Calculated properties

| Crystal | Space group | Theory | Result |
|---|---|---|---|
| C₄H₄O₂ | P-1, no. 2 | r²SCAN+rVV10 shifted to the HSE06 gap | refractive index n at 25° from [010] (λ = 589 nm) 1.46; 589 nm refractive index for polarization 22° off the c-axis 1.61; RI at 589 nm (vibration direction 49° from a) 2.06 |
| Ba₃Y₂Cu₂PtO₁₀ | C2/m, no. 12 | r²SCAN shifted to the HSE06 gap | 589 nm refractive index for polarization 45° off the c-axis 2.05; b-axis refractive index at 589 nm 2.06; RI at 589 nm (vibration direction 30° from a) 2.19 |
| LiAg3Np2S6 | C2/m | r²SCAN shifted to the HSE06 gap | 589 nm refractive index for polarization 15° off the c-axis 2.83; b-axis refractive index at 589 nm 3.17; RI at 589 nm (vibration direction 25° from a) 3.43 |
| weberite-type Nd₃NbO₇ | Cmcm, no. 63 | r²SCAN shifted to the HSE06 gap | real part of the refractive index for E ∥ a at 589 nm 2.16; b-axis refractive index at 589 nm 2.15; index of refraction along c at a wavelength of 589 nm 2.12 |
| ThU₄O₁₀ | C2, no. 5 | r²SCAN+U shifted to the HSE06 gap | index of refraction along c at a wavelength of 589 nm 2.28; b-axis refractive index at 589 nm 2.30; index of refraction for 589 nm light polarized perpendicular to the bc-plane 2.34 |
| KPH₂S₄ | I222, no. 23 | r²SCAN shifted to the HSE06 gap | real part of the refractive index for E ∥ a at 589 nm 2.43; b-axis refractive index at 589 nm 2.15; index of refraction along c at a wavelength of 589 nm 2.04 |
| SrSn3I8 | R-3m | r²SCAN+rVV10 shifted to the HSE06 gap | index of refraction at 589 nm for light polarized perpendicular to the c-axis 2.64; index of refraction along c at a wavelength of 589 nm 2.57 |
| C12H12BrNO5 | P21 | r²SCAN+rVV10 shifted to the HSE06 gap | refractive index at 589 nm normal to the ab plane 1.68; b-axis refractive index at 589 nm 1.84; real part of the refractive index for E ∥ a at 589 nm 2.20 |
| Li₆Zr₆HCl₁₈ | P1, no. 1 | r²SCAN shifted to the HSE06 gap | 589 nm refractive index for polarization 55° off the c-axis 2.02; RI at 589 nm (vibration direction 28° from a) 2.06; refractive index n at 25° from [010] (λ = 589 nm) 2.19 |
| SrHf(PO4)2 | P-3 | r²SCAN shifted to the HSE06 gap | index of refraction at 589 nm for light polarized perpendicular to the c-axis 1.68; index of refraction along c at a wavelength of 589 nm 1.72 |
| Ga3AsTe3 | Pmn21 | r²SCAN+rVV10 shifted to the HSE06 gap | real part of the refractive index for E ∥ a at 589 nm 3.56; b-axis refractive index at 589 nm 3.77; index of refraction along c at a wavelength of 589 nm 3.91 |
| C₁₄H₁₉N₃O₃ | P-1, no. 2 | r²SCAN+rVV10 shifted to the HSE06 gap | 589 nm refractive index for polarization 37° off the c-axis 1.56; refractive index n at 21° from [010] (λ = 589 nm) 1.74; RI at 589 nm (vibration direction 36° from a) 1.76 |
| K₃TiOF₅ | Cm, no. 8 | r²SCAN shifted to the HSE06 gap | b-axis refractive index at 589 nm 1.47; 589 nm refractive index for polarization 21° off the c-axis 1.47; RI at 589 nm (vibration direction 55° from a) 1.60 |
| C₁₂H₂₁NO₄ | P1, no. 1 | r²SCAN+rVV10 shifted to the HSE06 gap | refractive index n at 24° from [010] (λ = 589 nm) 1.57; RI at 589 nm (vibration direction 25° from a) 1.58; 589 nm refractive index for polarization 31° off the c-axis 1.59 |
| C₃H₃O₂Br | Cmc2₁, no. 36 | r²SCAN+rVV10 shifted to the HSE06 gap | real part of the refractive index for E ∥ a at 589 nm 1.58; b-axis refractive index at 589 nm 1.85; index of refraction along c at a wavelength of 589 nm 2.21 |
| Ba3WO6 | C2/m | r²SCAN shifted to the HSE06 gap | b-axis refractive index at 589 nm 2.08; RI at 589 nm (vibration direction 15° from a) 2.08; 589 nm refractive index for polarization 49° off the c-axis 2.11 |
| LiSb₃O₈ | P2₁/c, no. 14 | r²SCAN shifted to the HSE06 gap | RI at 589 nm (vibration direction 32° from a) 1.94; b-axis refractive index at 589 nm 1.95; 589 nm refractive index for polarization 25° off the c-axis 2.02 |
| LiVO₂Cl₂ | P2₁, no. 4 | r²SCAN shifted to the HSE06 gap | 589 nm refractive index for polarization 34° off the c-axis 2.03; RI at 589 nm (vibration direction 11° from a) 2.40; b-axis refractive index at 589 nm 2.67 |
| C14H15NO2S2 | P21 | r²SCAN+rVV10 shifted to the HSE06 gap | 589 nm refractive index for polarization 23° off the c-axis 1.64; RI at 589 nm (vibration direction 43° from a) 1.85; b-axis refractive index at 589 nm 1.88 |
| Ba3Sc2Ge4O14 | C2 | r²SCAN shifted to the HSE06 gap | RI at 589 nm (vibration direction 17° from a) 1.82; b-axis refractive index at 589 nm 1.82; 589 nm refractive index for polarization 16° off the c-axis 1.87 |
| RaPaO₂N | P4/mmm, no. 123 | r²SCAN shifted to the HSE06 gap + SOC | index of refraction at 589 nm for light polarized perpendicular to the c-axis 2.19; index of refraction along c at a wavelength of 589 nm 2.49 |
| CdAl2SiO6 | C2/c | r²SCAN shifted to the HSE06 gap | RI at 589 nm (vibration direction 5° from a) 1.69; b-axis refractive index at 589 nm 1.71; index of refraction at 589 nm almost perpendicular to the ab-plane 1.73 |
| NaHgAlCl₆ | C2, no. 5 | r²SCAN+rVV10 shifted to the HSE06 gap | b-axis refractive index at 589 nm 1.63; 589 nm refractive index for polarization 25° off the c-axis 1.63; RI at 589 nm (vibration direction 35° from a) 1.80 |
| CaV₄O₁₀ | Pmm2, no. 25 | r²SCAN+U shifted to the HSE06 gap | real part of the refractive index for E ∥ a at 589 nm 2.23; b-axis refractive index at 589 nm 2.33; index of refraction along c at a wavelength of 589 nm 2.20 |